DFT results

formula  space group  method  result
NaCl-type neptunium monoarsenide  -  DFT-PBEsol  unit-cell volume (8 atoms) 185.8 Å³; volume per atom 23.23 Å³
intermetallic NbAu<sub>3</sub>  P4/mmm  DFT-r2SCAN  unit cell volume 69.96 Å³; number of atoms in the cell 4
LaAsO<sub>3</sub>  Pnma  DFT-PBE  volume of the conventional unit cell 302.2 Å³; number of atoms in the cell 20
Fe<sub>7</sub>O<sub>2</sub>F<sub>14</sub>  P-1  r2SCAN+U  conventional cell volume (23 atoms) 290.9 Å³
Pb<sub>31</sub>TeSe<sub>32</sub>  C2/m  HSEsol  unit cell volume 3652 Å³; number of formula units Z 2
Zr<sub>4</sub>GeO<sub>10</sub>  Immm  DFT-PBEsol  conventional cell volume 315.4 Å³; number of formula units Z 2; volume per atom 10.51 Å³
actinium gold aluminum germanide Ac<sub>2</sub>Au<sub>3</sub>Al<sub>4</sub>Ge  P-4m2  DFT-r2SCAN  cell volume V (10 atoms) 217.1 Å³; volume per atom 21.71 Å³
HfSi<sub>4</sub>C<sub>5</sub>  R3m  PET-OMat-S (machine-learned potential)  unit cell volume (hexagonal axes, 30 atoms) 347.6 Å³
rubidium iron zinc phosphide RbFeZnP<sub>2</sub>  Cccm  DFT-r2SCAN  volume of the conventional unit cell (Z = 4) 436.8 Å³
greenockite (cadmium(II) sulfide)  -  DFT-PBEsol  unit cell volume 98.99 Å³; number of formula units Z 2; volume per atom 24.75 Å³
intermetallic ScZn<sub>2</sub>Ga  Cmcm  DFT-PBEsol  unit cell volume 259.0 Å³; number of atoms in the cell 16
magnesium nickel manganese oxide Mg<sub>14</sub>NiMnO<sub>16</sub>  P4/mmm  r2SCAN+U  unit cell volume (32 atoms) 301.1 Å³